DFT results

r²SCAN predicts that La2C2Cl (space group C2/c) has an imaginary part of the interband dielectric function at 3 eV of 4.1 and an imaginary part of the interband dielectric function at 5 eV of 3.3.